{"formula": "LiBrO4·3H2O", "sg": "P63mc, hexagonal", "xc": "r²SCAN and r²SCAN+rVV10", "largest component of the Pockels tensor [pm/V]": 1.85, "largest EO figure of merit n³r [pm/V]": 6.65, "largest n³r divided by the dielectric constant along the field [pm/V]": 1.24}